crystal & symmetry & functional & minimum Ni–Te interatomic distance [Å] & minimum Rh–Te interatomic distance [Å] \\
\hline
NiRhTe4 & C2/m & r²SCAN+rVV10 & 2.58 & 2.64 \\